Mg3MnNi2 in Fd-3m, transition: Curie | r2SCAN disordered spins | mean-field T_C from the disordered local moment (DLM) state: 247 K